Computed values

1. In2NbO5 [Cc]: r2SCAN meta-GGA unit-cell volume (Z = 8) 879.4 Å³, volume per atom 13.74 Å³
2. Mg3CdSSeTe2 [Cm]: PET-MAD-S 1.6 (machine-learned potential) unit-cell volume 468.4 Å³, number of formula units Z 2
3. Bi2ScAlO6 [P4/mmm]: DFT (PBEsol) unit-cell volume (10 atoms) 118.1 Å³, volume per atom 11.81 Å³
4. ZrSn2O4 [C2/m]: r2SCAN+rVV10 unit-cell volume (14 atoms) 230.3 Å³
5. TiSiO4 [Cmmm]: PBE+U unit-cell volume (Z = 2) 113.5 Å³
6. Sc2Ir3Al [P-3m1]: r2SCAN meta-GGA unit-cell volume (6 atoms) 92.70 Å³
7. cubic CaGeO3 perovskite [Pm-3m]: MACE-MPA-0 (machine-learned potential) unit-cell volume 54.31 Å³, number of formula units Z 1, volume per atom 10.86 Å³
8. NaAg2TcCl8 [P2/m]: r2SCAN+rVV10 unit-cell volume (Z = 1) 282.5 Å³
9. Na2CdZn3AlGaS8 [P1]: DFT (PBEsol) unit-cell volume (16 atoms) 347.2 Å³, volume per atom 21.70 Å³
10. InAlPAs [Cm]: PET-OMAD-S (machine-learned potential) unit-cell volume 384.2 Å³, number of formula units Z 4, volume per atom 24.02 Å³
11. Mg6Bi2N [Fm-3m]: PET-MAD-S 1.6 (machine-learned potential) unit-cell volume (36 atoms) 734.6 Å³
12. LiAuSb [F-43m]: DFT (PBEsol) unit-cell volume 253.5 Å³, number of formula units Z 4